[DFT-r2SCAN] intermetallic Ba5Sr2Ca4 in C2/m, no. 12: unit cell volume (22 atoms) = 1242 Å³
[r2SCAN+rVV10] Cu2BaGeS4 in P3_121, no. 152: cell volume V = 506.2 Å³, number of formula units Z = 3
[DFT-r2SCAN] intermetallic BaLaBi in I4/mmm, no. 139: unit-cell volume (Z = 4) = 483.1 Å³, volume per atom = 40.25 Å³
[DFT-r2SCAN] manganese cobalt antimonide (Mn4CoSb4) in P-6m2, no. 187: volume of the unit cell (Z = 1) = 178.0 Å³
[r2SCAN+SOC] V3TiRh2 in P4mm: cell volume V (6 atoms) = 82.82 Å³
[r2SCAN+U] barium samarium copper oxide (BaSm2CuO5) in Pnma, no. 62: unit cell volume (Z = 4) = 520.2 Å³
[DFT-r2SCAN] MnCr2Se4 in C2/m: conventional cell volume (Z = 2) = 293.0 Å³, volume per atom = 20.93 Å³
[DFT-PBEsol] OsTeSe in P2/m, no. 10: unit cell volume (Z = 2) = 123.4 Å³
[DFT-r2SCAN] LaPt5Sn3 in Cmcm: unit-cell volume (Z = 4) = 758.2 Å³
[r2SCAN+rVV10] hafnium titanium carbide (Hf2TiC3) in I4/mmm, no. 139: unit-cell volume = 140.6 Å³, number of formula units Z = 2
[DFT-PBEsol] Au2AgNiIn2 in P-4m2: unit cell volume = 119.8 Å³, number of formula units Z = 1, volume per atom = 19.97 Å³
[DFT-r2SCAN] orthorhombic perovskite HfSrO3 in Pnma, no. 62: conventional cell volume = 273.0 Å³, number of atoms in the cell = 20
[EAM (force field)] intermetallic MgNi4Ag4 in I4/mmm, no. 139: cell volume (Z = 2) = 276.7 Å³
[PET-OMAD-S (machine-learned potential)] La2B3C in Imm2, no. 44: cell volume V (Z = 2) = 152.4 Å³
[PET-MAD-S 1.6 (machine-learned potential)] ordered Ge0.5Si2.5N4 in I-4, no. 82: unit cell volume = 274.8 Å³, number of atoms in the cell = 28
[DFT-PBEsol] Zn2SO in P-4m2, no. 115: unit-cell volume = 60.76 Å³, number of atoms in the cell = 4, volume per atom = 15.19 Å³
[MACE-MPA-0 (machine-learned potential)] MnZnC2O6 in R-3: unit cell volume (hexagonal axes, 30 atoms) = 313.4 Å³, volume per atom = 10.45 Å³
[DFT-PBE] potassium gallium selenide (K3GaSe3) in P2_1/c, no. 14: cell volume V = 914.3 Å³, number of atoms in the cell = 28
[DFT-PBE] tantalum niobium hafnium carbide (Ta4NbHfC4) in C2/m, no. 12: cell volume (Z = 2) = 262.8 Å³
[r2SCANh] Be4P2Se in I-4m2, no. 119: unit cell volume = 199.1 Å³, number of formula units Z = 2, volume per atom = 14.22 Å³
[r2SCAN+U] Ni5TiP6O24 in R3, no. 146: conventional cell volume (hexagonal axes, 108 atoms) = 1268 Å³, volume per atom = 11.74 Å³
[DFT-HSE06] yttrium silver silicide (YAg2Si2) in Fmmm, no. 69: cell volume = 368.6 Å³, number of formula units Z = 4
[r2SCAN+rVV10] CsIO2F2 in Pca2_1, no. 29: volume of the unit cell = 475.2 Å³, number of atoms in the cell = 24
[HSE03] intermetallic ZrAuCuIn in F-43m, no. 216: unit cell volume (16 atoms) = 289.7 Å³, volume per atom = 18.11 Å³
[DFT-r2SCAN] ScAlB2O6 in C2/c: cell volume (40 atoms) = 323.2 Å³, volume per atom = 8.080 Å³
[PET-OMat-S (machine-learned potential)] Co2Ni4Al9 in R3: unit cell volume (hexagonal axes, 45 atoms) = 619.3 Å³, volume per atom = 13.76 Å³
[vdW-DF3-opt2] strontium lead cadmium chloride (Sr2PbCdCl8) in R-3m, no. 166: volume of the unit cell (hexagonal axes, 36 atoms) = 1031 Å³
[DFT-r2SCAN] Ti3O in P312: unit cell volume (Z = 6) = 324.2 Å³
[PET-OMat-S (machine-learned potential)] copper zinc sulfide (CuZnS2) in P3m1, no. 156: cell volume (Z = 1) = 75.72 Å³
[DFT (LDA)] cerium tin sulfide (Ce2SnS5) in Pbam, no. 55: volume of the unit cell = 324.1 Å³, number of atoms in the cell = 16
[SevenNet-0 (machine-learned potential)] Cu3S2Se in R3m: unit cell volume (hexagonal axes, Z = 3) = 336.0 Å³
[DFT-PBEsol] intermetallic WAl3 in P4/mmm, no. 123: unit cell volume (4 atoms) = 62.23 Å³